{"formula": "PtCu", "sg": "Pmmn", "case": "on the lattice of PtPd", "xc": "r²SCAN", "near-Fermi-level density of states (DOS, window half-width ≈ 0.2 eV) [states/eV per atom]": 0.911, "mean magnitude of the group velocity on the Fermi surface [10⁵ m/s]": 3.454}
{"formula": "Al2Ir6B", "sg": "Fm-3m", "xc": "TM", "near-Fermi-level density of states (DOS, window half-width ≈ 0.2 eV) [states/eV per atom]": 0.547}
{"formula": "CdNi2Ba", "sg": "R-3m", "xc": "HSE", "near-Fermi-level density of states (DOS, window half-width ≈ 0.2 eV) [states/eV per atom]": 0.419, "mean magnitude of the group velocity on the Fermi surface [10⁵ m/s]": 6.190}
{"formula": "Co2Fe3Mn", "sg": "Pm", "xc": "GGA-PBEsol", "remark": "doubtful", "near-Fermi-level density of states (DOS, window half-width ≈ 0.2 eV) [states/eV per atom]": 1.154}
{"formula": "PdPtBa4", "sg": "C2/m", "xc": "r²SCAN", "near-Fermi-level density of states (DOS, window half-width ≈ 0.2 eV) [states/eV per atom]": 0.485}
{"formula": "(101)-oriented Zr5Hf4Mg surface", "sg": "P4/mmm", "case": "9.3-Å-thick slab", "xc": "HSE", "near-Fermi-level density of states (DOS, window half-width ≈ 0.2 eV) [states/eV per atom]": 0.912}
{"formula": "TiNi2", "sg": "Fd-3m", "case": "+1.6% uniaxial strain along [001]", "xc": "DFT-LDA", "near-Fermi-level density of states (DOS, window half-width ≈ 0.2 eV) [states/eV per atom]": 1.333, "strain energy [meV atom⁻¹]": 2.094, "σ_uniaxial (tensile > 0) [GPa]": 3.322}
{"formula": "Al2ZnW", "sg": "I-4m2", "xc": "r2SCAN+D3(BJ)", "near-Fermi-level density of states (DOS, window half-width ≈ 0.2 eV) [states/eV per atom]": 0.122}